Simulation summary

Sc3Bi intermetallic (I4/mmm) / r2SCAN meta-GGA / Bader volume averaged over Sc sites 18.6 Å^3 / Bader volume averaged over Bi sites 40.0 Å^3